DFT results

Calculations on triclinic C₁₆H₁₀F₈I₂O₃S (space group P1̄, triclinic) with r2SCAN+rVV10 yield a unit-cell volume of 944.8 Å³, a number of atoms in the cell of 80 and a volume per atom of 11.81 Å³. Calculations on tetragonal PbGeSi₁₄ (space group P4̄m2, tetragonal) with PBEsol yield a cell volume V (16 atoms) of 337.9 Å³ and a volume per atom of 21.12 Å³. Calculations on orthorhombic Pb₂Hg₂S₃Te (space group Amm2, orthorhombic) with PET-MAD-S 1.6 (machine-learned potential) yield a unit cell volume of 495.5 Å³ and a number of atoms in the cell of 16. With r2SCAN, we obtain for monoclinic Hg₇Cd₅ (space group C2/m, monoclinic) a unit cell volume (Z = 2) of 582.2 Å³ and a volume per atom of 24.26 Å³. Calculations on tetragonal Na₅NiSO₂ (space group P4/mmm, tetragonal) with PBEsol yield a unit cell volume (Z = 1) of 165.8 Å³. Calculations on monoclinic TlAgCdSe₂ (space group P2₁/c, monoclinic) with r2SCAN+rVV10 yield a unit-cell volume of 528.6 Å³, a number of formula units Z of 4 and a volume per atom of 26.43 Å³. With r2SCAN+rVV10, we obtain for cubic La₃SiBr₃ (space group I4₁32, cubic) a cell volume V (Z = 8) of 1803 Å³ and a volume per atom of 32.19 Å³. Calculations on monoclinic NiSb₂F₈·6H₂O (space group P2₁/c, monoclinic) with r2SCAN+U+rVV10 yield a volume of the conventional unit cell of 568.4 Å³ and a number of formula units Z of 2. Calculations on orthorhombic K₂InGaH₄ (space group Amm2, orthorhombic) with rSCAN yield a unit cell volume (16 atoms) of 316.7 Å³. With SevenNet-0 (machine-learned potential), we obtain for tetragonal Ge₂Sn₂STe₃ (space group P4/mmm, tetragonal) a volume of the conventional unit cell of 226.6 Å³ and a number of atoms in the cell of 8. Calculations on monoclinic Pt₃Pd₅Si₈ (space group Pm, monoclinic) with PBEsol yield a cell volume V (Z = 1) of 234.9 Å³ and a volume per atom of 14.68 Å³. With r2SCAN, we obtain for rhombohedral MgAu₂PbSn₂ (space group R3m, rhombohedral) a cell volume V (hexagonal axes) of 445.3 Å³ and a number of atoms in the cell of 18. Calculations on cubic MoFeCoGe (space group F4̄3m, cubic) with r2SCAN yield a unit cell volume (Z = 4) of 200.5 Å³. Calculations on antiperovskite Co₃SnC (space group Pm3̄m, cubic) with r2SCAN yield a cell volume V (Z = 1) of 55.95 Å³. With r2SCAN, we obtain for monoclinic Cs₆Au₂O (space group P2₁/c, monoclinic) a unit cell volume of 892.8 Å³ and a number of formula units Z of 2. With LDA, we obtain for half-Heusler LiMgAs a unit-cell volume (12 atoms) of 225.4 Å³. With PET-MAD-S 1.6 (machine-learned potential), we obtain for monoclinic Sr₄CdHgAs₄ (space group Cm, monoclinic) a volume of the unit cell of 577.8 Å³ and a number of formula units Z of 2. Calculations on ZrTiN2 (space group P4/mmm) with PET-OMat-S (machine-learned potential) yield a unit cell volume of 44.09 Å³, a number of formula units Z of 1 and a volume per atom of 11.02 Å³. Calculations on tetragonal CdZnPb₂As₄ (space group I4̄, tetragonal) with HSE06+D3 yield a conventional cell volume (16 atoms) of 431.8 Å³ and a volume per atom of 26.99 Å³. With MACE-MPA-0 (machine-learned potential), we obtain for monoclinic ZrTa₂C₃ (space group C2/m, monoclinic) a conventional cell volume (Z = 4) of 281.4 Å³. Calculations on Y2MgGa2 (space group P4/mbm) with r2SCAN yield a unit cell volume of 233.4 Å³, a number of formula units Z of 2 and a volume per atom of 23.34 Å³. Calculations on YAu (space group Cmcm) with r2SCAN+SOC yield a unit cell volume of 189.0 Å³ and a number of atoms in the cell of 8. With PBE, we obtain for rhombohedral MgCr(BO₃)₂ (space group R3̄, rhombohedral) a unit cell volume (hexagonal axes, 30 atoms) of 271.5 Å³. Calculations on LaPtPdGa2 (space group P4/nmm) with r2SCAN yield a unit cell volume (10 atoms) of 195.8 Å³. Calculations on rhombohedral ordered Hg₀.₅Mg₀.₅Se (space group R3m, rhombohedral) with LAK yield a cell volume (hexagonal axes, 12 atoms) of 346.9 Å³. With LDA, we obtain for Y4Te3Se5 (space group Fmm2) a volume of the unit cell of 1148 Å³, a number of formula units Z of 4 and a volume per atom of 23.91 Å³. Calculations on monoclinic WCo₄Pd₄ (space group Cm, monoclinic) with PBEsol yield a cell volume of 231.5 Å³ and a number of formula units Z of 2. With PBE, we obtain for cubic Ta₃Fe₃C (space group Fd3̄m, cubic) a cell volume V (112 atoms) of 1476 Å³. With PBEsol, we obtain for BaPbSn2O6 (space group P4/mmm) a cell volume (Z = 1) of 137.9 Å³. Calculations on trigonal HfZrMoTe₆ (space group P3m1, trigonal) with LDA yield a cell volume V of 232.9 Å³, a number of atoms in the cell of 9 and a volume per atom of 25.88 Å³. With r2SCAN, we obtain for Mo2NiPt (space group Pmm2) a unit-cell volume of 56.56 Å³, a number of atoms in the cell of 4 and a volume per atom of 14.14 Å³. With r2SCAN, we obtain for β-NaFeO2-type ZnGeN₂ a conventional cell volume of 182.2 Å³ and a number of formula units Z of 4.